| crystal | symmetry | functional | remark | result |
|---|---|---|---|---|
| Ti2Ga | P6_3/mmc | HSE06+D3 | - | unit-cell volume (Z = 2) 91.44 Å³ |
| IrWO6 | R-3 | r2SCAN+U | - | conventional cell volume (hexagonal axes) 310.8 Å³; number of atoms in the cell 24 |
| Nb3VW3 | Cm | PET-MAD-S 1.6 (machine-learned potential) | - | cell volume (Z = 2) 232.4 Å³; volume per atom 16.60 Å³ |
| K3Ce2NpSe6 | C2/m | r2SCAN+rVV10 | - | volume of the conventional unit cell 740.2 Å³; number of atoms in the cell 24 |
| Au2Se | P-3m1 | rSCAN | - | unit cell volume 60.55 Å³; number of formula units Z 1 |
| TaNiCo2 | P4/mmm | PET-OMat-S (machine-learned potential) | - | unit-cell volume 48.46 Å³; number of formula units Z 1 |
| BaAg2SiSe3S | Cm | r2SCAN+rVV10 | - | unit-cell volume 398.9 Å³; number of atoms in the cell 16 |
| Li2GeO3 | Cmc21 | rigid-ion Morse (force field) | - | unit cell volume (Z = 4) 264.1 Å³; volume per atom 11.00 Å³ |
| Pb5SSe3Te | I4mm | PBEsol | - | unit-cell volume 580.3 Å³; number of formula units Z 2 |
| AlB5N5P | P3m1 | PET-OMAD-S+D3(BJ) (machine-learned potential) | - | volume of the unit cell (12 atoms) 110.7 Å³; volume per atom 9.225 Å³ |
| CsCl-type potassium fluoride | - | r2SCAN | - | unit cell volume 32.12 Å³; number of formula units Z 1 |
| Ta2Si (ditantalum silicide) | I4/mcm | PET-OMAD-S (machine-learned potential) | - | unit-cell volume (Z = 4) 189.8 Å³ |
| NbCr3C2N2 | C2/m | HSE06 | - | volume of the unit cell 139.8 Å³; number of formula units Z 2 |
| Y2AgAuTe | P-6m2 | HISS | - | volume of the conventional unit cell (5 atoms) 133.7 Å³ |
| V3MnO8 | Cm | r2SCAN | - | cell volume V 272.2 Å³; number of atoms in the cell 24; volume per atom 11.34 Å³ |
| Al3PAsSb | P3m1 | PET-OMAD-S (machine-learned potential) | - | volume of the conventional unit cell (Z = 1) 143.5 Å³ |
| Cd3STe2 | P3m1 | PBEsol | - | unit cell volume (Z = 1) 185.0 Å³ |
| (N4H4)(Cl2)2 | P-1 | rev-vdW-DF2 | - | conventional cell volume (12 atoms) 180.6 Å³; volume per atom 15.05 Å³ |
| ZrSiO4 | F-43m | PBE | - | unit cell volume 569.7 Å³; number of atoms in the cell 24 |
| SnSe2 (tin diselenide) | P4_2/nmc | r2SCAN+rVV10 | - | unit cell volume (Z = 2) 176.0 Å³ |
| CuInSnGeO6 | R3 | PBE | - | volume of the conventional unit cell (hexagonal axes) 361.4 Å³; number of atoms in the cell 30; volume per atom 12.05 Å³ |
| Cu3NbSe2S2 | Cmm2 | PET-MAD-S 1.6 (machine-learned potential) | - | unit cell volume (16 atoms) 347.9 Å³ |
| Al4GeO8 | C2/m | PBEsol | - | volume of the conventional unit cell (Z = 2) 259.9 Å³; volume per atom 9.997 Å³ |
| rock-salt barium sulfide | Fm-3m | r2SCAN | - | unit-cell volume (Z = 4) 265.3 Å³ |
| LaVN2 | P4/mmm | PET-OMat-S (machine-learned potential) | not the ground state | cell volume (Z = 1) 56.91 Å³ |
| KNa2BiI6 | C2 | r2SCAN+rVV10 | - | volume of the unit cell (20 atoms) 804.8 Å³ |
| BaCu2InS4 | I-42m | PBEsol | - | unit cell volume 345.6 Å³; number of formula units Z 2; volume per atom 21.60 Å³ |
| D022 tantalum trialuminide | - | PET-MAD-S 1.6 (machine-learned potential) | - | cell volume V 124.9 Å³; number of formula units Z 2 |
| InBN2 | I-42d | PBEsol | - | volume of the conventional unit cell (Z = 4) 152.4 Å³; volume per atom 9.522 Å³ |
| Sr2Mo2CP2 | C2/m | MACE-MPA-0 (machine-learned potential) | - | cell volume (Z = 2) 279.5 Å³ |
| La2TaNb3Co4 | C222 | PET-OMat-S (machine-learned potential) | - | unit cell volume (20 atoms) 383.5 Å³ |
| Pb4CdS3Se2 | I4mm | r2SCAN+SOC | - | unit cell volume 532.0 Å³; number of atoms in the cell 20 |